Simulation summary

1T-PtS2 by B3LYP (remark: it relaxed far from the starting structure) → frequency of the highest optical mode at Γ with LO–TO splitting 332 cm-1